Calculated properties

crystal	theory	work of separation [J/m²]	shortest distance across [Å]	interface dipole [eV]
KBr(110) on top of rhombohedral Al2O3(01-12)	r2SCAN+rVV10	0.480	2.56	-0.954
P63mc GaN(10-10) on Pmn21 Ag3PS4(110)	r2SCAN+rVV10	0.943	2.14	-0.152